First-principles data

- langbeinite-type W3Mg2Cs2O12: r²SCAN with the gap of HSE06, with independent particles largest principal refractive index at 450 nm 1.84